Heusler AlHfNi2 by DFT-LDA => conventional cell volume 212.1 Å³, number of atoms in the cell 16
ordered Cd0.2Hg0.4Zn0.4S [R3m] by r²SCAN => conventional cell volume (hexagonal axes, 30 atoms) 695.7 Å³